Computed values

r²SCAN predicts that ordered Hf<sub>2.5</sub>Zr<sub>0.5</sub>Se<sub>4</sub> in P1, No. 1 has a unit cell volume (14 atoms) of 307.8 Å³ and a volume per atom of 21.98 Å³.
SevenNet-l3i5 (machine-learned potential) gives Zn<sub>2</sub>AuGe in P6<sub>3</sub>/mmc, No. 194 a unit cell volume of 142.1 Å³, a number of formula units Z of 2 and a volume per atom of 17.76 Å³.
r2SCAN+rVV10 gives Mg<sub>2</sub>Ge<sub>2</sub>As<sub>3</sub>P in C2, No. 5 a unit cell volume of 380.0 Å³, a number of formula units Z of 2 and a volume per atom of 23.75 Å³.
CAM-B3LYP predicts that MgCaSrS<sub>3</sub> in C2/c, No. 15 has a unit cell volume (Z = 4) of 551.8 Å³.
DFT-LDA gives IrRu<sub>3</sub> in P6<sub>3</sub>/mmc, No. 194 a unit cell volume of 105.6 Å³ and a number of atoms in the cell of 8.
GGA-PBEsol gives InTlAsBr in Fmmm, No. 69 a unit cell volume (32 atoms) of 889.2 Å³ and a volume per atom of 27.79 Å³.
r²SCAN predicts that V<sub>2</sub>HgCu<sub>5</sub>O<sub>12</sub> in Pnn2, No. 34 has a unit cell volume (40 atoms) of 393.6 Å³.
r²SCAN predicts that Al<sub>2</sub>ZnNi<sub>3</sub> in P4/mmm, No. 123 has a unit cell volume of 70.08 Å³ and a number of formula units Z of 1.
HSE gives CdGeTeO6 in P312 a unit cell volume of 107.9 Å³ and a number of atoms in the cell of 9.
r²SCAN predicts that V<sub>7</sub>OsSc<sub>8</sub>O<sub>32</sub> in I-4, No. 82 has a unit cell volume (96 atoms) of 1005 Å³.
r²SCAN predicts that HfPt<sub>2</sub>Ge in Cmcm, No. 63 has a unit cell volume (16 atoms) of 266.4 Å³.
r²SCAN gives Ru<sub>2</sub>MgGe<sub>2</sub> in P4/mbm, No. 127 a unit cell volume (10 atoms) of 148.5 Å³.